Calculated properties

With G₀W₀@r2SCAN, with spin-orbit coupling where it matters, at 300 K, we obtain for 4H-SiC [P63mc] a hole DOS effective mass (G0W0) of 2.00 m0.